Calculated properties

monoclinic LiMg₂Si₄N₇ [P2₁, no. 4]
functional: hybrid DFT (HSE06)
cell volume: 283.6 Å³
number of formula units Z: 2

trigonal Al₆P₅N [P31m, no. 157]
functional: LAK
cell volume: 223.0 Å³
number of atoms in the cell: 12
volume per atom: 18.59 Å³

cubic V₇Te [F4₁32, no. 210]
functional: DFT (r2SCAN)
cell volume: 903.0 Å³
number of formula units Z: 8

3R-WS₂
functional: rev-vdW-DF2
cell volume (hexagonal axes, 9 atoms): 161.6 Å³

MoGeSi [I4mm]
functional: DFT (PBE)
cell volume (Z = 2): 86.83 Å³

Hf24N23 [P31m]
functional: DFT (r2SCAN)
cell volume: 556.9 Å³
number of atoms in the cell: 47

monoclinic AgBi₃ [P2₁/m, no. 11]
functional: r²SCAN+rVV10
cell volume: 2223 Å³
number of atoms in the cell: 72

YIn5O9 [Cm]
functional: SevenNet-0+D3(BJ) (machine-learned potential)
cell volume (Z = 2): 383.8 Å³

Ga2SiS [I-42d]
functional: vdW-DF2
cell volume (16 atoms): 384.5 Å³

Ge2SeS [Pmc21]
functional: rev-vdW-DF2
cell volume (8 atoms): 182.7 Å³
volume per atom: 22.83 Å³

orthorhombic Hf₂ZrMoN₄ [Pmmm, no. 47]
functional: DFT (PBEsol)
cell volume (Z = 1): 88.96 Å³
volume per atom: 11.12 Å³

orthorhombic BaZnF₄ [Cmc2₁, no. 36]
functional: DFT (r2SCAN)
cell volume (24 atoms): 355.6 Å³

triclinic C₁₄H₁₇N₃ [P1̄, no. 2]
functional: r²SCAN+rVV10
cell volume (68 atoms): 623.6 Å³

rhombohedral LaPdCuLi [R3m, no. 160]
functional: DFT (PBEsol)
cell volume (hexagonal axes): 232.8 Å³
number of formula units Z: 3

cubic NaV₇O₈ [Fm3̄m, no. 225]
functional: DFT (r2SCAN)
cell volume (64 atoms): 631.7 Å³

HfZr3O8 [Pm-3m]
functional: SevenNet-l3i5 (machine-learned potential)
cell volume: 135.2 Å³
number of formula units Z: 1
volume per atom: 11.26 Å³